First-principles data

- beta-selenium monobromide: r2SCAN + SOC r2SCAN gap with the coupling 1.77 eV
- C4H5N5O4 (space group #7): r2SCAN + SOC r2SCAN gap with the coupling 1.76 eV
- TlPd2Se3 (space group P-3m1): r2SCAN + SOC r2SCAN gap with the coupling 0.19 eV
- NaAg2PO4 (space group I-42m): r2SCAN + SOC r2SCAN gap with the coupling 0.74 eV